DFT results

At the HSE06 with r2SCAN's spin-orbit shift level, Mo0.5W0.5Se2 on PtSe2 shows a calculated Eg(PtSe2) of 1.741 eV and a calculated Eg(Mo0.5W0.5Se2) of 1.759 eV.
According to HSE06 with r2SCAN's spin-orbit shift, Mo0.5W0.5Se2 on PtS2 has a calculated Eg(PtS2) of 2.621 eV and a calculated Eg(Mo0.5W0.5Se2) of 1.759 eV.
At the HSE06 with r2SCAN's spin-orbit shift level, a Mo0.75W0.25Te2/MoTeSe heterobilayer shows a calculated Eg(MoTeSe) of 1.592 eV and a calculated Eg(Mo0.75W0.25Te2) of 1.328 eV.
At the HSE06 with r2SCAN's spin-orbit shift level, a MoTeS/ZrNCl heterobilayer shows a calculated Eg(ZrNCl) of 2.88 eV and a calculated Eg(MoTeS) of 1.49 eV.
According to HSE06 with r2SCAN's spin-orbit shift, a ZrS3/MgAl2S4 heterobilayer has a calculated Eg(MgAl2S4) of 3.02 eV and a calculated Eg(ZrS3) of 2.01 eV.
According to HSE06 with r2SCAN's spin-orbit shift, a MoSi2N4/In2Se3-oct heterobilayer has a calculated Eg(In2Se3-oct) of 1.50 eV and a calculated Eg(MoSi2N4) of 2.40 eV.
At the HSE06 with r2SCAN's spin-orbit shift level, a ZrNCl/MoS2 heterobilayer shows a calculated Eg(MoS2) of 2.074 eV and a calculated Eg(ZrNCl) of 2.881 eV.
At the HSE06 with r2SCAN's spin-orbit shift level, a MoSeS/MoSTe heterobilayer shows a calculated Eg(MoSTe) of 1.49 eV and a calculated Eg(MoSeS) of 1.94 eV.
According to HSE06 with r2SCAN's spin-orbit shift, a HfS2/WS2 heterobilayer has a calculated Eg(WS2) of 2.044 eV and a calculated Eg(HfS2) of 2.007 eV.